{"compound": "AcCsSSe", "space_group": "R3m", "system": "(11-20) surface plane, 8.9-Å-thick slab", "method": "PBEsol", "surface energy [J/m²]": 0.54}
{"compound": "Y4MnGe8", "space_group": "Pmm2", "method": "r2SCAN", "calculated bandgap energy [eV]": 0.00}
{"compound": "AgPSr", "space_group": "P6_3/mmc", "system": "(10-12) surface plane, terminated by AgP over 2 Sr, from the bulk band edges", "method": "HSE06", "CBM depth below vacuum [eV]": 2.22}
{"compound": "SiO2(amorphous)/HfO2(largely crystalline) with a layer of PaO_x", "method": "r2SCAN", "remark": "a learned potential made the glass", "ΔVt [V]": -0.263, "change in thickness on adding the layer [angstrom]": 3.316, "(E − E_crystalline oxide) per cation [eV]": 0.226}
{"compound": "Mo2NaO13P3", "space_group": "P2_1/c", "method": "r²SCAN+U", "hull distance [meV/atom]": 0.0, "calculated density [g/cc]": 3.43}
{"compound": "4H-CSi", "system": "Ga_Si–Ga_Si pair", "method": "r2SCAN", "pairing energy ((Ga_Si–Ga_Si)^× from Ga_Si^× + Ga_Si^×, isolated defects minus complex) [eV]": 0.14, "pairing energy ((Ga_Si–Ga_Si)′ from Ga_Si′ + Ga_Si^×, isolated defects minus complex) [eV]": 0.08, "pairing energy ((Ga_Si–Ga_Si)′′ from Ga_Si′ + Ga_Si′, isolated defects minus complex) [eV]": -0.55}
{"compound": "CrKO8S2", "space_group": "P-3", "system": "Se_S defect, 1/6 substitution", "method": "r2SCAN", "total spin magnetic moment of the cell [Bohr magnetons]": 9, "maximum site-projected spin moment [Bohr magnetons]": 2.560}
{"compound": "CoO24P6W3", "space_group": "R3", "method": "r²SCAN+U", "Curie transition temperature [K]": 5.4, "mean-field transition temperature T_MF [K]": 9.0, "Weiss temperature [K]": -6.4, "magnon bandwidth W [meV]": 5.2, "quadratic spin-wave dispersion coefficient [meV Å²]": 39, "A_ex [pJ/m]": 0.03}
{"compound": "Ca5Ge2N6", "space_group": "C2/m", "method": "r2SCAN", "atomic volume [Å3/atom]": 15.0}
{"compound": "NbOsSb", "space_group": "F-43m", "method": "PET-OMat-S (machine-learned potential)", "remark": "without LO-TO splitting", "ω_max(Γ) [1/cm]": 192}
{"compound": "BiCl8Na2Sn", "space_group": "P2/m", "method": "r²SCAN+rVV10", "size of the spin moment per tin atom with spin-orbit interaction included [Bohr magnetons]": 0.23}
{"compound": "C12H10Br2FeN2O6", "space_group": "P2_1/c", "method": "r²SCAN+rVV10 and HSE06", "ε(0)": 4.1}